When the L12 NbIr3(100)/tetragonal AlInAs2(001) [zincblende (100)] interface is calculated with r²SCAN+rVV10, the shortest film–substrate distance is 2.45 angstrom and the potential step due to the interface dipole is 0.91 eV.